{"formula": "beta-AgCuO₄P", "xc": "r2SCAN+U", "energy above hull [meV/atom]": 5, "density [g/cm³]": 5.24}
{"formula": "Ruddlesden–Popper Li₂O₇SrTa₂", "sg": "Cmcm", "xc": "DFT (r2SCAN)", "energy above hull [meV/atom]": 0.0, "cohesive energy [eV/atom]": 6.45, "density [g/cm³]": 6.78, "formation energy with spin-orbit coupling [eV/atom]": -3.048}
{"formula": "ZnPu2F8", "sg": "C2/m", "xc": "r2SCAN+U", "energy above hull [meV/atom]": 90, "density [g/cm³]": 7.26}
{"formula": "TlInBr4", "sg": "P2/c", "xc": "r2SCAN+rVV10", "energy above hull [meV/atom]": 25, "cohesive energy [eV/atom]": 2.80, "density [g/cm³]": 5.04, "formation energy with spin-orbit coupling [eV/atom]": -0.944}
{"formula": "Cs2NaCaBr5", "sg": "Cmc21", "xc": "r2SCAN+rVV10", "energy above hull [meV/atom]": 47, "cohesive energy [eV/atom]": 3.43, "density [g/cm³]": 3.72}
{"formula": "C₈H₇N₃S₂", "sg": "P2₁2₁2₁", "xc": "r2SCAN+rVV10", "energy above hull [meV/atom]": 125, "cohesive energy [eV/atom]": 5.00, "density [g/cm³]": 1.66}
{"formula": "O₉Sr₃TiV₂", "sg": "C2", "xc": "r2SCAN+U", "energy above hull [meV/atom]": 1, "density [g/cm³]": 5.28}
{"formula": "Ba2InBiO", "sg": "P21/m", "xc": "r2SCAN+rVV10", "energy above hull [meV/atom]": 51, "cohesive energy [eV/atom]": 4.08, "density [g/cm³]": 6.22, "formation energy with spin-orbit coupling [eV/atom]": -1.571}
{"formula": "As₂K₄Se₅", "sg": "P2₁/c", "xc": "r2SCAN+rVV10", "energy above hull [meV/atom]": 0.0, "cohesive energy [eV/atom]": 3.07, "density [g/cm³]": 3.32}
{"formula": "AgH₆KPt", "sg": "P312", "xc": "DFT (r2SCAN)", "energy above hull [meV/atom]": 49, "cohesive energy [eV/atom]": 2.80, "density [g/cm³]": 4.84, "formation energy with spin-orbit coupling [eV/atom]": -0.204}
{"formula": "Cl₈Pb₂SnSr", "sg": "Pmmm", "xc": "r2SCAN+rVV10", "energy above hull [meV/atom]": 39, "cohesive energy [eV/atom]": 3.58, "density [g/cm³]": 4.51, "formation energy with spin-orbit coupling [eV/atom]": -1.674}
{"formula": "Cr₂Cs₂O₇", "sg": "C2/c", "xc": "DFT (r2SCAN)", "energy above hull [meV/atom]": 0.0, "cohesive energy [eV/atom]": 4.61, "density [g/cm³]": 3.63}
{"formula": "C₁₅H₉F₅N₂O₃", "sg": "P1̄", "xc": "r2SCAN+rVV10", "energy above hull [meV/atom]": 400, "cohesive energy [eV/atom]": 5.08, "density [g/cm³]": 1.75}
{"formula": "CsNpS₄Si", "sg": "P1̄", "xc": "r2SCAN+rVV10", "energy above hull [meV/atom]": 0.0, "cohesive energy [eV/atom]": 4.83, "density [g/cm³]": 4.60, "formation energy with spin-orbit coupling [eV/atom]": -1.540}
{"formula": "Y2H2IBr3", "sg": "P3m1", "xc": "r2SCAN+rVV10", "energy above hull [meV/atom]": 6, "cohesive energy [eV/atom]": 4.07, "density [g/cm³]": 4.89, "formation energy with spin-orbit coupling [eV/atom]": -1.655}
{"formula": "C₁₃H₁₄BrN₃O₂", "sg": "P1̄", "xc": "r2SCAN+rVV10", "energy above hull [meV/atom]": 212, "cohesive energy [eV/atom]": 4.87, "density [g/cm³]": 1.67}
{"formula": "potassium tetraselenotungstate", "sg": "Pnma", "xc": "r2SCAN+rVV10", "energy above hull [meV/atom]": 0.0, "cohesive energy [eV/atom]": 3.95, "density [g/cm³]": 4.45, "formation energy with spin-orbit coupling [eV/atom]": -0.940}
{"formula": "BaCuO₃Y", "sg": "Cmcm", "xc": "DFT (r2SCAN)", "energy above hull [meV/atom]": 83, "cohesive energy [eV/atom]": 5.73, "density [g/cm³]": 5.49}
{"formula": "GeSe₆Sn₄", "sg": "Cc", "xc": "r2SCAN+rVV10", "energy above hull [meV/atom]": 110, "cohesive energy [eV/atom]": 3.42, "density [g/cm³]": 5.05, "formation energy with spin-orbit coupling [eV/atom]": -0.313}
{"formula": "Ca₂O₆VW", "sg": "I4/m", "xc": "r2SCAN+U", "energy above hull [meV/atom]": 37, "density [g/cm³]": 5.87}
{"formula": "AsKO₆Se", "sg": "P312", "xc": "DFT (r2SCAN)", "energy above hull [meV/atom]": 29, "cohesive energy [eV/atom]": 3.77, "density [g/cm³]": 3.93}
{"formula": "F₃FeK₂O₄S", "sg": "Pbcn", "xc": "r2SCAN+U", "energy above hull [meV/atom]": 0.0, "density [g/cm³]": 2.89}
{"formula": "Cl₅K₂Pu", "sg": "Pnma", "xc": "r2SCAN+U", "energy above hull [meV/atom]": 0.0, "density [g/cm³]": 3.72}
{"formula": "Br₆MoRbTl₂", "sg": "P2₁/c", "xc": "r2SCAN+U+rVV10", "energy above hull [meV/atom]": 23, "density [g/cm³]": 5.31, "formation energy with spin-orbit coupling [eV/atom]": -1.097}